Calculated properties

Calculations on SSe4Zn5 (#82) with r²SCAN yield a magnetic moment of 0.00 μB per formula unit.